Calculated properties

We ran PBEsol+DMFT on D022 VPt3 (I4/mmm) (+1.2% biaxial strain in the (001) plane) and found that its Sommerfeld coefficient γ is 14.672 mJ/(mol K²).
When InTi4NiSe8 (F-43m) is calculated with PBEsol+DMFT, the Sommerfeld coefficient γ is 58.18 mJ/(mol K²).
We ran PBEsol+DMFT on Sr2Fe2BiAsN (Cm) (1 + 1 superlattice) (remark: not the ground state) and found that its Sommerfeld coefficient γ is 21.805 mJ/(mol K²).
When CoIr₃ (I4/mmm) is calculated with PBEsol+DMFT, the Sommerfeld coefficient γ is 15.724 mJ/(mol K²).
We ran PBEsol+DMFT on YNbSi(100) (I4/mmm) (film thickness 3.9 Å) and found that its Sommerfeld coefficient γ is 13.935 mJ/(mol K²).
When ε-Co₃N (biaxially strained by -0.5% in the (112̄0) plane) is calculated with PBEsol+DMFT, the Sommerfeld coefficient γ is 40.96 mJ/(mol K²).
When Co₇Ag (P6̄m2) is calculated with PBEsol+DMFT, the Sommerfeld coefficient γ is 175.52 mJ/(mol K²).
When GaVSe₄ (P1) is calculated with PBEsol+DMFT, the Sommerfeld coefficient γ is 9.684 mJ/(mol K²).
When Ni₈AgAu (P2/m) is calculated with PBEsol+DMFT, the Sommerfeld coefficient γ is 258.2 mJ/(mol K²).
When HfTi₂Te₆ (P3̄1m) is calculated with PBEsol+DMFT, the Sommerfeld coefficient γ is 10.188 mJ/(mol K²).
We ran PBEsol+DMFT on NiAs-type CoS(101̄0) (film thickness 5.7 Å) and found that its Sommerfeld coefficient γ is 9.130 mJ/(mol K²).
We ran PBEsol+DMFT on CaRh₂S₆ (P3̄1m) and found that its Sommerfeld coefficient γ is 7.200 mJ/(mol K²).